Calculated properties

1. Cd6SSe2Te3 [C222], neutral Cd vacancy (next to 2 Se and 2 Te), 24-atom cell, from the pure elements: r2SCAN defect formation enthalpy ΔHf 2.9 eV
2. In4Sb3Se [No. 121], In_Se^×, 32-site supercell, all Δμ = 0 relative to the elemental phases: SevenNet-0 (machine-learned potential) defect formation enthalpy ΔHf 1.4 eV
3. LaHo3S6 [No. 11], V_Ho^×, in the holmium-rich limit, 2e position at fractional coordinates 0.45, 0.25, 0.33: r2SCAN defect formation enthalpy ΔHf 8.8 eV
4. LaAgAl [No. 62], V_Ag^×, μ_Ag at the Ag-rich limit: r2SCAN (remark: ends as Al on Ag's site beside a vacancy of Al) defect formation enthalpy ΔHf 0.9 eV